Simulation summary

According to vdW-DF, NbVBr6 [Fm-3m] (at 1 GPa) has a net spin moment of 0.25 μB/atom.
According to DFT (r2SCAN), Sr7Hf(BO3)6 [R-3] (at 300 K) has a phonon thermal conductivity in the a direction inside one 100 nm grain of 0.92 W/(m·K), a b-axis κph within one 100 nm crystallite of 0.92 W/(m·K) and a lattice thermal conductivity κL of an individual 100 nm crystallite along the c axis of 1.1 W/(m·K).
At the r²SCAN+rVV10 level, ordered Mg0.5Zn0.5S [I-42d] shows an atomic volume of 20.9 Å3/atom.
According to DFT (r2SCAN), Pt5Mg [Cmmm] has an atomic volume of 15.2 Å3/atom.
At the DFT (r2SCAN) level, Ti7Al6 [R-3m] shows an average Bader volume of Ti of 14.2 Å³ and an average Bader volume of Al of 19.1 Å³.
According to DFT (r2SCAN), NaAgZr2F11 [P-1] has a principal component of the electric field gradient at the sodium site of 1.27 ×10²¹ V/m², a Na-site field-gradient asymmetry parameter of 0.52, a Na NQCC (absolute value) of 3.20 MHz, a highest ν_NQR(Na) of 1.67 MHz, a principal component of the electric field gradient at the silver site of -22.6 ×10²¹ V/m² and an Ag-site field-gradient asymmetry parameter of 0.56.
According to DFT (r2SCAN), the (001) surface of ZnRhSm [Pnma] (outermost layer Sm, subsurface Rh) has a vacuum work function of 2.88 eV.
According to DFT (r2SCAN), Y3LaB24 [Pmmm] has an imaginary dielectric function ε2 (interband only) at 3 eV of 6.7 and an imaginary dielectric function ε2 (interband only) at 5 eV of 8.4.